Simulation summary

Crystal & Space group & Theory & Result \\
\hline
Cu₂SnSeTe₂ & Cmc2₁ & PBEsol+D3 & cell volume (Z = 4) 610.0 Å³; volume per atom 25.42 Å³ \\
Nb₃O₇ & C2/m & DFT-r2SCAN & volume of the conventional unit cell 837.6 Å³; number of formula units Z 6 \\
Nb₂WTiC₄ & P3m1 & DFT-PBEsol & unit cell volume 86.81 Å³; number of atoms in the cell 8 \\
In₂Ga₃P₃O₃ & Pmm2 & MACE-MPA-0 (machine-learned potential) & unit cell volume 230.9 Å³; number of atoms in the cell 11; volume per atom 20.99 Å³ \\
Sr6Sn2N & P-3m1 & DFT-r2SCAN & volume of the unit cell 291.0 Å³; number of atoms in the cell 9 \\
ordered Cs₁.₅Rb₀.₅NaP & P3m1 & SevenNet-l3i5 (machine-learned potential) & cell volume (8 atoms) 302.2 Å³ \\
beta-GaSe & - & PBE+D3 & unit-cell volume 201.1 Å³; number of formula units Z 4; volume per atom 25.14 Å³ \\
Li₃Co₃Ti₆O₁₆ & P2₁ & DFT-r2SCAN & volume of the conventional unit cell (56 atoms) 584.6 Å³ \\
WMoSe₄ & Pmma & PET-OMat-S+D3(BJ) (machine-learned potential) & unit-cell volume 238.6 Å³; number of formula units Z 2 \\
YScCu₂O₂Te₂ & P4mm & MACE-MPA-0 (machine-learned potential) & cell volume V (Z = 1) 146.7 Å³ \\
La₆AgAuO₁₂ & C2/m & DFT-PBEsol & unit cell volume 603.6 Å³; number of formula units Z 2; volume per atom 15.09 Å³ \\
VMo₂Cr & P4/nmm & DFT-r2SCAN & cell volume V 1158 Å³; number of formula units Z 20; volume per atom 14.47 Å³ \\